DFT results

Calculations on TiGeO4 (I-4m2) with DFT (PBEsol) yield a cell volume (12 atoms) of 132.7 Å³.
Calculations on antiperovskite AsMg₃N (Pm3̄m, #221) with r2SCAN+rVV10 yield a conventional cell volume (5 atoms) of 73.85 Å³.
Calculations on Cu₂PbSe₂Te (Imm2, #44) with DFT (PBEsol) yield a cell volume (Z = 2) of 303.0 Å³ and a volume per atom of 25.25 Å³.
Calculations on Gd5Si3 (P63/mcm) with PET-OMat (a learned potential that was trained on PBE), at its own relaxed structure and not DFT's yield a unit-cell volume of 403.5 Å³ and a number of formula units Z of 2.
With r2SCAN meta-GGA, we obtain for LaLuMn2O6 (R3) a unit cell volume (hexagonal axes) of 349.2 Å³ and a number of formula units Z of 3.
With MACE-MPA-0+D3(BJ) (machine-learned potential), we obtain for NaCoO₂ (sodium cobalt oxide) (Pmmn, #59) a cell volume (8 atoms) of 82.64 Å³.
Calculations on CuPdTiZr (P4mm, #99) with r2SCAN meta-GGA yield a unit cell volume of 65.64 Å³ and a number of atoms in the cell of 4.
With r2SCAN meta-GGA, we obtain for Cu₃Ni₃S₈ (R3̄m, #166) a volume of the conventional unit cell (hexagonal axes) of 661.1 Å³ and a number of atoms in the cell of 42.